Simulation summary

PET-OMat-S (machine-learned potential) gives tantalum gallium silicide (Ta$_6$GaSi) [Pm$\bar{3}$] a lowest zone-centre optic mode frequency (negative when imaginary) of 59.73 1/cm.
r²SCAN predicts that Nb2Rh3Ir3 [Pmmm] has a mean atomic volume of 14.6 Å³ per atom.
r²SCANh gives FrOsF6 [R-3m] (-2% biaxial strain in the (10-10) plane) a total magnetic moment per atom of 0.38 μB/atom.
WC predicts that famatinite Cu$_3$SbS$_4$ [I$\bar{4}$2m] has an average DOS within approximately ±0.2 eV of the Fermi level of 0.203 states/eV per atom.
HSE06+D3 predicts that bismuth gallium oxide (BiGaO$_3$) [P4mm] has an electron effective mass m* of 0.36 m_0.
r²SCAN predicts that manganese zinc aluminum carbide (Mn$_4$ZnAlC$_2$) [P$\bar{6}$m2] has a shear modulus μ of 102 GPa, a Young's modulus of 248 GPa, a Poisson's ratio (μ) of 0.22, a crystal density of 6.12 g/cm^3, a bulk modulus of 146 GPa and a universal anisotropy factor A$_U$ of 0.04.
r²SCAN+U predicts that lutetium nickel oxide (Lu$_2$Ni$_2$O$_7$) [Fd$\bar{3}$m] has a mean atomic volume of 10.3 Å³ per atom.
r²SCAN predicts that jeppeite (potassium hexatitanate) [C2/m] has an effective hole mass parallel to b of 3.5 m_0 and a valence-band hole effective mass at an angle of 11° to the reciprocal axis a* of 32 m_0.